According to HSE06+BSE, orthorhombic TaZn2N3 in Cmc21, #36 has a refractive index at 589 nm with excitons of 2.666.
According to r2SCAN, tetragonal Al4Ag in I4/m, #87 has a permittivity at 633 nm (ε1) of -25 and a permittivity at 633 nm (ε2) of 26.
At the HSE06 level, Fe2InS2 in I4/mmm shows a calculated band gap of 0.00 eV.
At the HSE06+SOC level, holes in rhombohedral B4C in R-3m shows a Seebeck coefficient at 900 K (doping 1e+18 per cm³) of 764 μV/K, a Seebeck coefficient at 900 K (doping 1e+19 per cm³) of 566 μV/K, a Seebeck coefficient at 900 K (doping 1e+20 per cm³) of 368 μV/K and a Seebeck coefficient at 900 K (doping 1e+21 per cm³) of 173 μV/K.